With r2SCAN meta-GGA, we obtain for NaPdPS4 in #140 a volume of the unit cell of 667.8 Å³ and a number of formula units Z of 4. With DFT (PBEsol), we obtain for Mg2TeS5 in #15 a volume of the unit cell of 684.0 Å³ and a number of formula units Z of 4. With PBE+D3, we obtain for GaN in P-6m2 a volume of the unit cell of 20.52 Å³, a number of formula units Z of 1 and a volume per atom of 10.26 Å³. With DFT (PBEsol), we obtain for HfZrNi2Si4 in Pm a volume of the unit cell of 111.3 Å³ and a number of formula units Z of 1. Calculations on SnSi3O8 in #42 with rigid-ion Morse (force field) yield a volume of the unit cell of 976.8 Å³ and a number of formula units Z of 4. With r2SCAN meta-GGA, we obtain for Ac2HgPuO8 in #10 a volume of the unit cell of 197.4 Å³ and a number of atoms in the cell of 12. With DFT-LDA, we obtain for YLiO2 in #194 a volume of the unit cell (8 atoms) of 115.4 Å³. Calculations on FeCoAl2 in #141 with r²SCAN+rVV10 (remark: doubtful) yield a volume of the unit cell of 373.2 Å³ and a number of formula units Z of 8. Calculations on In3GaSe2S2 in #156 with PBE+D3(BJ) yield a volume of the unit cell (8 atoms) of 212.1 Å³. Calculations on Cs2CaTa2O7 in #166 with HSE06 hybrid DFT yield a volume of the unit cell (hexagonal axes, 36 atoms) of 832.3 Å³. Calculations on YHfTiIr2 in F222 with r2SCAN meta-GGA yield a volume of the unit cell of 409.2 Å³ and a number of formula units Z of 4. With r2SCAN meta-GGA, we obtain for LiTaN2 in #166 a volume of the unit cell (hexagonal axes) of 124.9 Å³ and a number of atoms in the cell of 12. Calculations on KZrF5 in #71 with HSE06 hybrid DFT yield a volume of the unit cell (14 atoms) of 289.0 Å³. With HISS, we obtain for Ir6Zn3ZrAl2 in Immm a volume of the unit cell (24 atoms) of 335.0 Å³ and a volume per atom of 13.96 Å³. With MACE-MPA-0 (machine-learned potential), we obtain for BaCo2Si in #194 a volume of the unit cell (Z = 2) of 164.4 Å³. With DFT (PBEsol), we obtain for In4NPSb2 in #160 a volume of the unit cell (hexagonal axes) of 646.8 Å³ and a number of formula units Z of 3. Calculations on Rb2AgIrF6 in #225 with r2SCAN meta-GGA yield a volume of the unit cell (40 atoms) of 668.8 Å³. Calculations on TlVBr6 in #216 with DFT (PBEsol) yield a volume of the unit cell (32 atoms) of 993.6 Å³. Calculations on Al3AsSb2 in #156 with TPSS yield a volume of the unit cell of 165.7 Å³, a number of atoms in the cell of 6 and a volume per atom of 27.62 Å³. Calculations on YHfRu2 in #123 with r2SCAN meta-GGA yield a volume of the unit cell (Z = 1) of 72.08 Å³. Calculations on ReSnAs in #12 with r²SCAN+rVV10 yield a volume of the unit cell (Z = 4) of 216.2 Å³. With DFT (PBE), we obtain for As4Ga3AlN8 in #81 a volume of the unit cell of 206.3 Å³ and a number of formula units Z of 1. With r²SCAN+rVV10, we obtain for Tl2EuP2S7 in #2 a volume of the unit cell of 594.5 Å³, a number of atoms in the cell of 24 and a volume per atom of 24.77 Å³. With r2SCAN meta-GGA, we obtain for La2RuAg in P4/mmm a volume of the unit cell (4 atoms) of 99.84 Å³.